- Te$_{2}$Se, ultrathin sheet, 2L, θ = 180°, Te atop Se: rVV10 bilayer binding energy 0.278 J/m²
- SnHgSe$_{2}$, ultrathin sheet, bilayer, 0° twist, Se atop Sn: DFT (LDA) bilayer binding energy 0.257 J/m²
- Sb$_{2}$SSe$_{2}$, ultrathin sheet, bilayer, parallel stacking, Se over Se: r2SCAN+D4 bilayer binding energy 0.151 J/m²
- germanium phosphide, ultrathin sheet, bilayer, 0° twist, P atop Ge: MACE-MPA-0+D3(BJ) (machine-learned potential) bilayer binding energy 0.449 J/m²